At the r2SCAN level, Ag4IrO4 (I4/m) shows a density of 9.27 g/cm³, an energy above competing phases of 121 meV/atom and a cohesive energy of 3.62 eV/atom.
According to PBE, B6Be (Fm-3m) has a bulk modulus of 212 GPa.
According to r2SCAN, Co2LaNaO6 (P21) has a density of 5.84 g/cm³, an energy above competing phases of 128 meV/atom, a cohesive energy of 4.98 eV/atom and a states at Fermi level of 0.15 per eV per atom.
At the PBEsol level, CuS2Sc (P3m1) (+1.6% uniaxial strain parallel to [0001]) (remark: without LO-TO splitting) shows a top optical phonon of 366 cm⁻¹.
At the r2SCAN level, AgSnY (P63mc) shows a density of 7.34 g/cm³, an energy above competing phases of -83 meV/atom, a cohesive energy of 4.08 eV/atom and a states at Fermi level of 0.13 per eV per atom.
According to PBEsol, CuF6Sr2 (Cmce) has a density of 4.42 g/cm³. When CuF6Sr2 (P-4b2) is measured, the density is 4.29 g/cm³ (powder, direct density measurement).
At the G0W0 with spin-orbit coupling level, Ba2H6Ru (Fm-3m) shows a calculated band gap of 3.31 eV.
According to r2SCAN+rVV10, ClI2Ir (C2/m) has a static permittivity of 6.3.